| formula | space group | theory | cell volume V [Å³] | number of formula units Z |
|---|---|---|---|---|
| α-cristobalite SiO2 | P41212 | r²SCAN | 172.0 | 4 |
| Cl2 Na1 | I4/mmm, #139 | r²SCAN | 327.2 | 4 |